DFT results

r²SCAN predicts that the BP (001)–Hf2Pd interface has an interface energy of 0.57 J/m².